Simulation summary

Task: estimate the r2SCAN+rVV10 result for BaLaCl4 [C2/c].
Answer: electrons per atom (filled shells, Ba 5p) 5.7, band centre from the Fermi level (filled shells, Ba 5p) -15.83 eV, electrons per atom (filled shells, La 5d) 1.7, band centre from the Fermi level (filled shells, La 5d) -4.33 eV, electrons per atom (filled shells, La 4f) 0.2 and band centre from the Fermi level (filled shells, La 4f) -3.42 eV

Task: estimate the r2SCAN+rVV10 result for BaRuSnP [P4/nmm].
Answer: electrons per atom (filled shells, Sn 5p) 3.0, band centre from the Fermi level (filled shells, Sn 5p) -2.55 eV, electrons per atom (filled shells, P 3p) 3.7 and band centre from the Fermi level (filled shells, P 3p) -4.30 eV

Q: What does r2SCAN+rVV10 give for C19H13BrO2 [P21]?
A: The electrons per atom (filled shells, Br 4p) is 5.1 and the band centre from the valence band top (filled shells, Br 4p) is -2.33 eV.

Task: estimate the DFT-r2SCAN result for V2RhIrGe2 [Pm].
Answer: electrons per atom (filled shells, Ge 4s) 1.4, band centre from the valence band top (filled shells, Ge 4s) -8.92 eV, electrons per atom (filled shells, Ge 4p) 3.1 and band centre from the valence band top (filled shells, Ge 4p) -3.14 eV

Task: estimate the DFT-r2SCAN result for K2TaH7 [C2/c].
Answer: electrons per atom (filled shells, K 3p) 6.0, band centre from the valence band top (filled shells, K 3p) -12.69 eV, electrons per atom (filled shells, Ta 5d) 3.9, band centre from the valence band top (filled shells, Ta 5d) -1.73 eV, electrons per atom (filled shells, H 1s) 1.3 and band centre from the valence band top (filled shells, H 1s) -1.93 eV

Task: estimate the DFT-r2SCAN result for LaCo2Ru [R3m].
Answer: electrons per atom (filled shells, La 5d) 2.1, band centre from the Fermi level (filled shells, La 5d) -2.36 eV, electrons per atom (filled shells, La 4f) 0.2, band centre from the Fermi level (filled shells, La 4f) -1.73 eV, electrons per atom (filled shells, Co 3d) 7.7 and band centre from the Fermi level (filled shells, Co 3d) -2.58 eV

Q: What does DFT-r2SCAN give for Sc5Co2Ag [I4/mcm]?
A: The electrons per atom (filled shells, Sc 3d) is 1.9, the band centre from the Fermi level (filled shells, Sc 3d) is -1.56 eV, the electrons per atom (filled shells, Co 3d) is 8.0, the band centre from the Fermi level (filled shells, Co 3d) is -1.75 eV, the electrons per atom (filled shells, Ag 4d) is 9.7 and the band centre from the Fermi level (filled shells, Ag 4d) is -5.44 eV.

Task: estimate the DFT-r2SCAN result for Pd3Sn2Sb [Cmcm].
Answer: electrons per atom (filled shells, Pd 4d) 9.3, band centre from the Fermi level (filled shells, Pd 4d) -3.53 eV, electrons per atom (filled shells, Sn 5s) 1.5, band centre from the Fermi level (filled shells, Sn 5s) -7.44 eV, electrons per atom (filled shells, Sn 5p) 2.5 and band centre from the Fermi level (filled shells, Sn 5p) -3.20 eV